Calculated properties

At the r2SCAN+rVV10 level, Pca21 Bi2MoO6 (100) deposited on P63mc GaN (11-20) shows a work of separation (WoS) of 1.97 J/m², a minimum atom–atom distance between film and substrate of 1.88 Å and a dipole potential step across the interface of 0.571 eV.